DFT results

Cd<sub>5</sub>Te<sub>4</sub>Se [P3m1, trigonal] by r2SCAN+rVV10 and r2SCAN (remark: signs depend on the cell's orientation) -> e15 coefficient 0.09 C m⁻², e22 coefficient -0.04 C m⁻², e31 coefficient 0.10 C m⁻², e33 coefficient -0.18 C m⁻²
SrLi<sub>2</sub>SiO<sub>4</sub> [P3<sub>1</sub>21, trigonal] by DFT-r2SCAN (remark: signs depend on the cell's orientation) -> e11 coefficient 0.19 C m⁻², e14 coefficient -0.03 C m⁻²
Fe6OF11 [Cm] by r2SCAN+U and HSE06 (remark: signs depend on the cell's orientation) -> e31 coefficient -0.03 C m⁻², e32 coefficient -0.03 C m⁻², e33 coefficient 0.08 C m⁻², e35 coefficient 0.08 C m⁻²
Pd<sub>4</sub>Ti<sub>3</sub>Sb<sub>4</sub> [I-42m, tetragonal] by DFT-r2SCAN (remark: signs depend on the cell's orientation) -> e14 coefficient -0.16 C m⁻², e36 coefficient -0.16 C m⁻²
BiMgSr<sub>2</sub>P [Cmc2<sub>1</sub>, orthorhombic] by r2SCAN+rVV10 and r2SCAN (remark: signs depend on the cell's orientation) -> e15 coefficient -0.15 C m⁻², e24 coefficient -0.29 C m⁻², e31 coefficient 0.02 C m⁻², e32 coefficient -0.39 C m⁻², e33 coefficient 0.56 C m⁻²
GaAl2As3 [Cc] by DFT-r2SCAN (remark: signs depend on the cell's orientation) -> e11 coefficient -0.10 C m⁻², e12 coefficient 0.10 C m⁻², e13 coefficient 0.00 C m⁻², e15 coefficient -0.07 C m⁻², e24 coefficient -0.07 C m⁻², e26 coefficient 0.10 C m⁻²
RuBaTeO<sub>6</sub> [P312, trigonal] by r2SCAN and HSE06 (remark: signs depend on the cell's orientation) -> e14 coefficient -0.04 C m⁻², e22 coefficient -0.17 C m⁻²
Ba2AuP [R3m] by r2SCAN+rVV10 and r2SCAN (remark: signs depend on the cell's orientation) -> e15 coefficient -0.03 C m⁻², e22 coefficient -0.03 C m⁻², e31 coefficient 0.07 C m⁻², e33 coefficient -0.18 C m⁻²
AlNb3(PO4)6 [R3] by DFT-r2SCAN (remark: signs depend on the cell's orientation) -> e11 coefficient 0.02 C m⁻², e14 coefficient -0.07 C m⁻², e15 coefficient 0.06 C m⁻², e22 coefficient 0.06 C m⁻², e31 coefficient -0.04 C m⁻², e33 coefficient -0.11 C m⁻²